Simulation summary

compound & symmetry & system & functional & result \\
\hline
Ag3 Bi1 O4 & P$\bar{4}$3n & - & r2SCAN & field gradient Vzz (Ag) 13.3 ×10²¹ V/m²; field gradient's asymmetry (Ag) 0.00; field gradient Vzz (Bi) 0.00 ×10²¹ V/m²; field gradient Vzz (O) -3.95 ×10²¹ V/m²; field gradient's asymmetry (O) 0.00; quadrupole coupling size (O) 2.45 MHz \\
ordered Mg$_{0.5}$Cd$_{0.5}$SiAs$_{2}$ & I$\bar{4}$ & Al substitutional on Mg (AlMg), in the growth that favours it most & r2SCAN with HSE06 band edges & formation energy with Fermi level at valence band top (charge +1) -0.35 eV; formation energy with Fermi level at valence band top (charge 0) 1.50 eV; formation energy with Fermi level at valence band top (charge -1) 3.69 eV \\
BaMnSe3 & C2/c & - & r2SCAN+rVV10 & net magnetic moment 0.00 μB per atom \\
CH$_{3}$NH$_{3}$AsO$_{2}$·H$_{2}$O & P2$_{1}$ & - & r2SCAN & powder d 0.30 pm/V; largest d with pump and harmonic polarised alike 0.50 pm/V; Miller ratio 0.076 pm/V \\